Computed values

According to r²SCAN+rVV10, C8H6N6NiZn (space group #15) has a second-order elastic constant C46 of 1.0 GPa. At the r²SCAN level, Ca2 Mg2 Zn1 (space group #36) shows a second-order elastic constant C44 of 13.3 GPa, a second-order elastic constant C55 of 27.4 GPa and a second-order elastic constant C66 of 27.0 GPa. According to r²SCAN, As3 C3 Ta4 V2 (space group #15) has a second-order elastic constant C46 of 0.2 GPa. At the r²SCAN level, ordered CaMg0.2Zn0.8 (space group #123) shows a second-order elastic constant C11 of 54.8 GPa, a second-order elastic constant C12 of 22.4 GPa, a second-order elastic constant C13 of 25.4 GPa, a second-order elastic constant C33 of 47.9 GPa, a second-order elastic constant C44 of 33.5 GPa and a second-order elastic constant C66 of 28.5 GPa.